{"compound": "TlScSe₂", "space_group": "R-3m", "method": "PET-OMAD-S (machine-learned potential)", "unit cell volume (hexagonal axes) [Å³]": 299.4, "number of formula units Z": 3}
{"compound": "Li2PbMgO4", "space_group": "I-4m2", "method": "r2SCAN", "unit cell volume (Z = 2) [Å³]": 166.6}
{"compound": "MoO₃·H₂O", "space_group": "Cm", "method": "r2SCAN+rVV10", "unit cell volume (14 atoms) [Å³]": 149.9}
{"compound": "TlCu₂ZrF₈", "space_group": "C2/m", "method": "r2SCAN+U", "unit cell volume (24 atoms) [Å³]": 387.6, "volume per atom [Å³]": 16.15}